Calculated properties

At the GFN1-xTB (tight binding) level, orthorhombic Al<sub>5</sub>P<sub>2</sub>As<sub>2</sub>Sb (Imm2, no. 44) shows a unit cell volume of 441.7 Å³ and a number of atoms in the cell of 20. At the PBE+D3(BJ) level, tetragonal In<sub>2</sub>SbBi (P4mm, no. 99) shows a unit cell volume (Z = 1) of 114.2 Å³. According to DFT (PBE), Be2Si (Fm-3m) has a unit cell volume of 147.6 Å³ and a number of formula units Z of 4. According to HSE06 hybrid DFT, Pt4Zn2CdAl (Amm2) has a unit cell volume (Z = 4) of 480.6 Å³.